## stannite-type CCdTS, (102) surface plane
the study of adsorption in HSE06 (starting from r2SCAN's structures) results
adsorption energy of S by HSE06: 0.55 eV